First-principles data

compound & symmetry & case & functional & remark & result \\
\hline
RbLiOsO$_4$ & I-4, tetragonal & - & r²SCAN shifted to the HSE06 gap & - & refractive index at 589 nm (across c) 2.01; refractive index at 589 nm (along c) 1.76 \\
ordered MgSe$_{0.5}$Te$_{0.5}$ & R-3m, rhombohedral & -1.6% biaxial strain in the (0001) plane & PBEsol+D3(BJ)+SOC & doubtful: the gap is so narrow that the bands may be crossed or inverted & calculated band gap 0.0 eV \\
Ca$_6$MgZn$_2$ & Immm, orthorhombic & - & DFT-r2SCAN & - & electrons per atom (filled shells, Zn 3d) 10; band centre from the Fermi level (filled shells, Zn 3d) -7.28 eV \\
SrAg2InF8 & P-1 & - & DFT-r2SCAN & - & electrons per atom (filled shells, Ag 4d) 9.6; band centre from the valence band top (filled shells, Ag 4d) -1.68 eV; electrons per atom (filled shells, In 5s) 0.4; band centre from the valence band top (filled shells, In 5s) -6.16 eV; electrons per atom (filled shells, In 5p) 0.5; band centre from the valence band top (filled shells, In 5p) -4.65 eV \\